Calculated properties

CaTi2O4-type Cr2MgO4 was studied in rev-vdW-DF2, where its conventional cell volume equals 261.0 Å³ and its number of atoms in the cell equals 28.
Within r2SCAN+rVV10, Ca5PuTe6 in C2/m is found to have a unit cell volume of 769.9 Å³ and a number of formula units Z of 2.